Compound	Symmetry	Functional	Result
Pd7Te	Fm-3m	optB88-vdW	density of states within about 0.2 eV of the Fermi level 1.451 states/eV per atom
CdBa5	C2/m, monoclinic	HSE06 hybrid DFT	density of states within about 0.2 eV of the Fermi level 1.126 states/eV per atom; shear modulus (Hill average) 7.01 GPa; Young's modulus (Hill average) 16.94 GPa; Poisson's ratio (Hill average) 0.207; longitudinal speed of sound in a polycrystal 2.220 km/s; transverse speed of sound in a polycrystal 1.349 km/s